DFT results

When AlIn2YN4 [No. 8] is calculated with DFT (PBEsol), the conventional cell volume (16 atoms) is 191.1 Å³ and the volume per atom is 11.94 Å³. We ran hybrid DFT (HSE06) on Zn3CdS2Te2 [No. 6] and found that its conventional cell volume is 205.8 Å³, its number of formula units Z is 1 and its volume per atom is 25.72 Å³. We ran r²SCAN+D3(BJ) on C2H3P [No. 36] and found that its conventional cell volume is 317.5 Å³ and its number of atoms in the cell is 24. When ZnHgTl2F6 [No. 148] is calculated with DFT (r2SCAN), the conventional cell volume (hexagonal axes) is 478.2 Å³, the number of formula units Z is 3 and the volume per atom is 15.94 Å³. When Pd2La2SiGe3 [No. 38] is calculated with hybrid DFT (HSE06), the conventional cell volume is 330.2 Å³, the number of formula units Z is 2 and the volume per atom is 20.64 Å³. We ran hybrid DFT (HSE06) on TaIrCu [Imm2] and found that its conventional cell volume is 87.21 Å³ and its number of atoms in the cell is 6. When YSc3Ge4 [Cm] is calculated with DFT (PBEsol), the conventional cell volume (Z = 2) is 312.0 Å³ and the volume per atom is 19.50 Å³. When Al3ScO6 [No. 8] is calculated with WC, the conventional cell volume is 206.1 Å³ and the number of atoms in the cell is 20. We ran DFT (r2SCAN) on Zr2N [P2/m] and found that its conventional cell volume (Z = 5) is 242.4 Å³. When Mo3C2 [R-3c] is calculated with hybrid DFT (HSE06), the conventional cell volume (hexagonal axes, Z = 6) is 343.2 Å³. When titanium monosilicide (TiSi) [No. 225] is calculated with DFT (PBE), the conventional cell volume is 132.3 Å³ and the number of atoms in the cell is 8. We ran rev-vdW-DF2 on Sn3CuO4 [No. 42] and found that its conventional cell volume (32 atoms) is 558.3 Å³.